First-principles data

Q: What does DFT-r2SCAN give for YSi₅ (space group I4/mmm)?
A: The unit-cell volume is 439.0 Å³ and the number of formula units Z is 4.

Task: estimate the PET-OMat-S (machine-learned potential) result for La₄Co₂Sn₅ (space group C2/m).
Answer: volume of the conventional unit cell (Z = 2) 577.4 Å³

Q: What does DFT-r2SCAN give for BaAg₄Sn (space group F-43m)?
A: The volume of the conventional unit cell (24 atoms) is 543.7 Å³.

Task: estimate the r²SCAN+rVV10 result for Si2CO6 (space group C2/c).
Answer: volume of the conventional unit cell (Z = 8) 886.3 Å³

Task: estimate the DFT-r2SCAN result for scandium aluminate (space group P6₃/mmc).
Answer: unit cell volume (10 atoms) 103.5 Å³

Task: estimate the MACE-MPA-0+D3(BJ) (machine-learned potential) result for SnSSe (space group P63mc).
Answer: unit cell volume (Z = 2) 143.2 Å³

Task: estimate the DFT (LDA) result for ScHfO2 (space group P63/mmc).
Answer: cell volume 86.17 Å³ and number of formula units Z 2

Q: What does HSEsol give for Cs10BiAsS8Cl4 (space group Imm2)?
A: The unit-cell volume is 1910 Å³ and the number of atoms in the cell is 48.

Task: estimate the PBE+U result for Ca₂MnNiO₅ (space group Ima2).
Answer: conventional cell volume 438.8 Å³, number of formula units Z 4 and volume per atom 12.19 Å³

Task: estimate the rVV10 result for Pt2GeO6 (space group C2/m).
Answer: volume of the conventional unit cell (Z = 2) 216.4 Å³

Q: What does DFT-r2SCAN give for Sc2RuSi2 (space group C2/m)?
A: The unit cell volume (Z = 4) is 343.0 Å³.

Q: What does DFT-r2SCAN give for TaMg (space group Pm-3m)?
A: The unit cell volume (2 atoms) is 36.65 Å³.

Task: estimate the DFT-r2SCAN result for CsAuCd₄As₂ (space group R-3m).
Answer: conventional cell volume (hexagonal axes) 678.5 Å³ and number of atoms in the cell 24

Task: estimate the MACE-MPA-0 (machine-learned potential) result for HfNiCuAl (space group F-43m).
Answer: unit cell volume 231.6 Å³, number of atoms in the cell 16 and volume per atom 14.48 Å³

Task: estimate the PET-OMAD-S (machine-learned potential) result for defect chalcopyrite CdAl₂Te₄.
Answer: volume of the unit cell 442.8 Å³ and number of formula units Z 2

Task: estimate the PBE+U result for KNi₂F₅ (space group Imma).
Answer: volume of the conventional unit cell (32 atoms) 471.7 Å³

Q: What does DFT-PBEsol give for damiaoite (PtIn₂)?
A: The volume of the conventional unit cell is 258.9 Å³ and the number of formula units Z is 4.

Task: estimate the SCAN result for thorium monosilicide (space group Pnma).
Answer: cell volume V 192.7 Å³ and number of atoms in the cell 8

Q: What does DFT-PBEsol give for Sc₃SeS₂ (space group P6₃/mmc)?
A: The conventional cell volume is 214.4 Å³ and the number of formula units Z is 2.

Task: estimate the DFT-PBEsol result for Ba₂Al₃InSe₄Te₄ (space group Pm).
Answer: unit cell volume 447.6 Å³, number of formula units Z 1 and volume per atom 31.97 Å³

Q: What does PET-MAD-S 1.6 (machine-learned potential) give for In4AlAs5 (space group Imm2)?
A: The volume of the unit cell is 544.0 Å³ and the number of formula units Z is 2.

Q: What does PET-MAD-S 1.6+D3(BJ) (machine-learned potential) give for LiBiBr₄ (space group R-3m)?
A: The cell volume (hexagonal axes) is 499.5 Å³, the number of atoms in the cell is 18 and the volume per atom is 27.75 Å³.

Q: What does DFT-r2SCAN give for ordered Na₂CdSTe₀.₅Se₀.₅ (space group Cm)?
A: The cell volume is 501.5 Å³ and the number of atoms in the cell is 20.

Q: What does DFT-r2SCAN give for PrMo2Si2C (space group P4/mmm)?
A: The cell volume V (6 atoms) is 97.08 Å³.